DFT results

Compound & Symmetry & System & Theory & Remark & Result \\
\hline
T2-Al2C2Mg & - & free carriers (electrons) & HSE06 + SOC & - & highest power factor over relaxation time (300 K) 16 ×10¹⁰ W/(m K² s); highest power factor over relaxation time (600 K) 44 ×10¹⁰ W/(m K² s); highest power factor over relaxation time (900 K) 78 ×10¹⁰ W/(m K² s) \\
AgNOF4 & P21/c & - & HSE06 & - & volume 15.2 Å³ per atom \\
GaN (gallium nitride) & - & Fe_Ga–Mg_Ga & HSE06 & shallow levels aren't counted & highest stable charge 0 e; lowest stable charge -1 e \\
LiCoP2O7 & P1 & - & r2SCAN+U & - & volume 10.4 Å³ per atom \\
As6Ba4Cd3Li2 & Cmcm & - & r2SCAN+rVV10 shifted to the HSE06 gap & - & calculated onset above band gap 0.28 eV; onset of direct absorption at 10 per μm 1.84 eV; direct absorption at 589 nm 15 per μm; efficiency of an ideal solar cell 0.5 μm thick by direct absorption 24.7 % \\
BaReH9 & P63/mmc & - & r2SCAN & - & quadrupole coupling size (Re) 170 MHz; highest NQR line (Re) 50.9 MHz \\
Dy0.8Si0.2O1.6/GaN gate stack & - & - & r2SCAN with hybrid band edges & a learned potential made the glass; this method failed a lab check: barrier for electrons; 4f levels left out & electron barrier 2.078 eV \\
C13H12N2O3 & P-1 & - & r2SCAN+rVV10 & - & mean electron effective mass 3.40 electron masses \\
Ba4Br2PtS & P2/m & - & r2SCAN+rVV10 & - & volume 35.5 Å³ per atom \\
CrCl3·6H2O & C2/c & - & r2SCAN+U+rVV10 & - & elastic constant (C46) -0.3 GPa \\
NdB4 (neodymium tetraboride) & P4/mbm & - & r2SCAN & - & interband ε2 (3 eV) 7.7; interband ε2 (5 eV) 9.2 \\
Pb2AsI & R3m & - & PBEsol & - & lowest optical phonon at the zone centre (negative if imaginary) 51.75 cm⁻¹ \\